First-principles data

formula & space group & theory & result \\
\hline
MgCu4Al & F-43m & r2SCAN & elastic modulus c$_{11}$ 161 GPa; elastic modulus c$_{12}$ 105 GPa; elastic modulus c$_{44}$ 52.0 GPa \\
Na$_{4}$GeO$_{4}$ (sodium orthogermanate) & P$\bar{1}$, triclinic & r2SCAN & elastic modulus c$_{24}$ 9.0 GPa; elastic modulus c$_{25}$ -0.3 GPa; elastic modulus c$_{26}$ 2.6 GPa; elastic modulus c$_{34}$ 5.2 GPa; elastic modulus c$_{35}$ -7.6 GPa; elastic modulus c$_{36}$ 0.7 GPa \\